First-principles data

Crystal  Symmetry  Method  Magnetic moment [μB per formula unit]
Nb3SCl7  P3m1  r²SCAN+rVV10  0.00